Calculated properties

Ag2HfTeO6 in R3 / r²SCAN+SOC (remark: The undoped crystal's own electrons and holes change the coefficient by 10 μV/K or more up to 10¹⁹ per cm³ at 900 K, and the second set's often at heavier doping and lower temperature too. Those values, of which some even have their sign reversed, hang on the gap, and on giving electrons and holes the same relaxation time. r2SCAN usually makes a gap too narrow. HSE06 gives these bands a gap of 2.31 eV) / undoped electrical conductivity over relaxation time along the a axis at 900 K: 0.019 ×10¹⁸ per Ω m s / undoped conductivity σ along lattice vector c divided by scattering time τ at 900 K: 0.016 ×10¹⁸ per Ω m s
BaS3 in P21212 / r²SCAN+SOC (remark: The undoped crystal's own electrons and holes change the coefficient by 10 μV/K or more up to 10¹⁸ per cm³ at 900 K, and the second set's often at heavier doping and lower temperature too. Those values hang on the gap, and on giving electrons and holes the same relaxation time. r2SCAN usually makes a gap too narrow. HSE06 gives these bands a gap of 1.98 eV) / ratio of electrical conductivity to relaxation time at 900 K without doping: 0.0053 ×10¹⁸ per Ω m s
Hg2Ge2As3P in C2 / r²SCAN+SOC (remark: The undoped crystal's own electrons and holes change the coefficient by 10 μV/K or more up to 10¹⁹ per cm³ at 300 K, up to 10¹⁹ at 600 K and up to 10²⁰ at 900 K, and the second set's often at heavier doping and lower temperature too. Those values, of which some even have their sign reversed, hang on the gap, and on giving electrons and holes the same relaxation time. r2SCAN usually makes a gap too narrow. HSE06 gives these bands a gap of 0.04 eV) / smallest principal value of intrinsic σ/τ at 300 K: 0.36 ×10¹⁸ per Ω m s / smallest principal value of intrinsic σ/τ at 600 K: 1.3 ×10¹⁸ per Ω m s / smallest principal value of intrinsic σ/τ at 900 K: 2.7 ×10¹⁸ per Ω m s
zinc palladium oxide Zn2PdO4 in Imma, #74 / r²SCAN+SOC (remark: The undoped crystal's own electrons and holes change the coefficient by 10 μV/K or more up to 10¹⁸ per cm³ at 300 K, up to 10²⁰ at 600 K and up to 10²⁰ at 900 K, and the second set's often at heavier doping and lower temperature too. Those values, of which some even have their sign reversed, hang on the gap, and on giving electrons and holes the same relaxation time. r2SCAN usually makes a gap too narrow. HSE06 gives these bands a gap of 1.53 eV) / undoped electrical conductivity over relaxation time along the a axis at 300 K: 0.019 ×10¹⁸ per Ω m s / undoped electrical conductivity over relaxation time along the a axis at 600 K: 0.71 ×10¹⁸ per Ω m s / undoped electrical conductivity over relaxation time along the a axis at 900 K: 3.5 ×10¹⁸ per Ω m s / σb/τ (undoped, 300 K): 0.010 ×10¹⁸ per Ω m s / σb/τ (undoped, 600 K): 0.40 ×10¹⁸ per Ω m s / σb/τ (undoped, 900 K): 1.8 ×10¹⁸ per Ω m s
Bi2S3 in R-3m / HSE06+SOC / undoped electrical conductivity over relaxation time along the a axis at 300 K: 9.9e-06 ×10¹⁸ per Ω m s / undoped electrical conductivity over relaxation time along the a axis at 600 K: 0.014 ×10¹⁸ per Ω m s / undoped electrical conductivity over relaxation time along the a axis at 900 K: 0.23 ×10¹⁸ per Ω m s / undoped conductivity σ along lattice vector c divided by scattering time τ at 300 K: 2.6e-06 ×10¹⁸ per Ω m s / undoped conductivity σ along lattice vector c divided by scattering time τ at 600 K: 0.0037 ×10¹⁸ per Ω m s / undoped conductivity σ along lattice vector c divided by scattering time τ at 900 K: 0.056 ×10¹⁸ per Ω m s
niobium nickel telluride NbNiTe5 in Cmcm, #63 / r²SCAN+SOC (remark: The undoped crystal's own electrons and holes change the coefficient by 10 μV/K or more up to 10²¹ per cm³ at 300 K, up to 10²¹ at 600 K and up to 10²¹ at 900 K, and the second set's often at heavier doping and lower temperature too. Those values, of which some even have their sign reversed, hang on the overlap, and on giving electrons and holes the same relaxation time. r2SCAN can close a real gap. HSE06 gives these bands no gap) / ratio of electrical conductivity to relaxation time at 300 K without doping: 140 ×10¹⁸ per Ω m s / ratio of electrical conductivity to relaxation time at 600 K without doping: 140 ×10¹⁸ per Ω m s / ratio of electrical conductivity to relaxation time at 900 K without doping: 140 ×10¹⁸ per Ω m s
cobalt palladium niobium selenide Co2PdNb4Se12 in C2/m, #12 / r²SCAN+SOC (remark: The undoped crystal's own electrons and holes change the coefficient by 10 μV/K or more up to 10²⁰ per cm³ at 300 K, up to 10²⁰ at 600 K and up to 10²⁰ at 900 K, and the second set's often at heavier doping and lower temperature too. Those values hang on the overlap, and on giving electrons and holes the same relaxation time. r2SCAN can close a real gap) / intrinsic σ/τ along the most conductive axis at 600 K: 59 ×10¹⁸ per Ω m s / intrinsic σ/τ along the most conductive axis at 900 K: 65 ×10¹⁸ per Ω m s / relaxation-time-normalized conductivity at 300 K (undoped, second-highest principal value): 1.9 ×10¹⁸ per Ω m s / relaxation-time-normalized conductivity at 600 K (undoped, second-highest principal value): 1.9 ×10¹⁸ per Ω m s / relaxation-time-normalized conductivity at 900 K (undoped, second-highest principal value): 2.0 ×10¹⁸ per Ω m s
lead(IV) sulfide (PbS2) in Pa-3, #205 / HSE06+SOC / ratio of electrical conductivity to relaxation time at 600 K without doping: 0.00034 ×10¹⁸ per Ω m s / ratio of electrical conductivity to relaxation time at 900 K without doping: 0.020 ×10¹⁸ per Ω m s
Sn3GeO5 in P21, #4 / r²SCAN+SOC / intrinsic σ/τ along the most conductive axis at 900 K: 7.7e-05 ×10¹⁸ per Ω m s / relaxation-time-normalized conductivity at 900 K (undoped, second-highest principal value): 5.8e-05 ×10¹⁸ per Ω m s / smallest principal value of intrinsic σ/τ at 900 K: 4.6e-05 ×10¹⁸ per Ω m s
tantalum cobalt arsenide Ta4Co5As5 in I-4, #82 / r²SCAN+SOC (remark: The undoped crystal's own electrons and holes change the coefficient by 10 μV/K or more up to 10¹⁹ per cm³ at 900 K, and the second set's often at heavier doping and lower temperature too. Those values, of which some even have their sign reversed, hang on the gap, and on giving electrons and holes the same relaxation time. r2SCAN usually makes a gap too narrow. HSE06 gives these bands a gap of 1.81 eV; The holes are so heavy that they may hop rather than move in bands, which the calculation assumes) / ratio of electrical conductivity to relaxation time at 900 K without doping: 0.0085 ×10¹⁸ per Ω m s
HfZrS6 in Pm / r²SCAN+SOC / intrinsic σ/τ along the most conductive axis at 900 K: 0.0046 ×10¹⁸ per Ω m s / relaxation-time-normalized conductivity at 900 K (undoped, second-highest principal value): 0.0012 ×10¹⁸ per Ω m s / smallest principal value of intrinsic σ/τ at 900 K: 0.00021 ×10¹⁸ per Ω m s
yttrium scandium sulfide Y3ScS6 in P21/m, #11 / r²SCAN+SOC / intrinsic σ/τ along the most conductive axis at 600 K: 1.9e-05 ×10¹⁸ per Ω m s / intrinsic σ/τ along the most conductive axis at 900 K: 0.0022 ×10¹⁸ per Ω m s / relaxation-time-normalized conductivity at 600 K (undoped, second-highest principal value): 1.7e-05 ×10¹⁸ per Ω m s / relaxation-time-normalized conductivity at 900 K (undoped, second-highest principal value): 0.0020 ×10¹⁸ per Ω m s / smallest principal value of intrinsic σ/τ at 600 K: 6.2e-06 ×10¹⁸ per Ω m s / smallest principal value of intrinsic σ/τ at 900 K: 0.00070 ×10¹⁸ per Ω m s